{"compound": "PdTeS", "space_group": "P3m1", "method": "r2SCAN+rVV10", "interband part of Im ε(ω) at a photon energy of 0.5 eV": 61, "interband part of Im ε(ω) at a photon energy of 0.75 eV": 63, "interband part of Im ε(ω) at a photon energy of 1 eV": 54, "interband part of Im ε(ω) at a photon energy of 1.25 eV": 45, "interband part of Im ε(ω) at a photon energy of 1.5 eV": 43, "interband part of Im ε(ω) at a photon energy of 2 eV": 30}